* LiTlNd<sub>2</sub>Mo<sub>4</sub>O<sub>16</sub> in C2/c, #15: r2SCAN meta-GGA (remark: 4f levels left out) E<sub>hull</sub> 0.0 meV atom⁻¹, ρ 5.59 g/cm^3, spin-orbit-corrected formation energy per atom -2.505 eV atom⁻¹
* ZnMnIrO6 in P-31c: r2SCAN+U E<sub>hull</sub> 63 meV atom⁻¹, ρ 7.23 g/cm^3
* Rb3SmP2S8 in P21: r2SCAN+rVV10 (remark: 4f levels left out) E<sub>hull</sub> 0.0 meV atom⁻¹, ρ 3.26 g/cm^3
* C₁₃H₁₃AgN₄O₃S in P1̄: r2SCAN+rVV10 E<sub>hull</sub> 281 meV atom⁻¹, cohesive energy (E<sub>coh</sub>) 4.83 eV atom⁻¹, ρ 1.99 g/cm^3